First-principles data

* FeIr3 (#221), (1 1 1)-oriented surface: BEEF-vdW, on RPBE's structures H adsorption energy (BEEF-vdW) -0.28 eV, O adsorption energy (BEEF-vdW) 0.34 eV, difference in adsorption energies ΔE_ads(H) − ΔE_ads(O) at the BEEF-vdW level -0.61 eV
* Ti3VAl2 (Cmmm): r²SCAN volume magnetization μ0M 0.098 T, spin polarization at EF -68 %
* TaAu, (101)-oriented slab, approximately 8 Å thick, {221} in cubic notation, with mercury replacing the outermost gold: GGA-PBEsol average distance from each atom to its closest neighbor 2.759 Å, geometric thickness (center to center of the outermost atoms) 6.700 Å, first-neighbor distance from a substitutional site to the film's host atoms 3.008 Å
* TiRe/c-BN (001) stack: r2SCAN with HSE06 band edges (remark: this method failed its lab check) ΦBn 3.41 eV, ΦBp 2.37 eV
* Zr2Ir2In (#127): r²SCAN E_form -0.81 eV atom⁻¹
* MgCdSi2P4 (#82), (0 0 1)-oriented surface, terminated by half a plane of P, with CdSi beneath, from the bulk band edges: r²SCAN valence band maximum below the vacuum level 5.99 eV
* CaIr3Sn7 (R-3c): r²SCAN mean imaginary dielectric constant ε₂ due to interband transitions at wavelengths of 800 to 2500 nm 22
* Y3NiZn2Al3 (#189): MACE-MPA-0 (machine-learned potential) Voigt–Reuss–Hill shear modulus 42.59 GPa, VRH-averaged elastic modulus E 105.7 GPa, elastic tensor component C11 112.5 GPa, elastic tensor component C12 35.35 GPa, elastic tensor component C13 51.58 GPa, elastic tensor component C33 111.2 GPa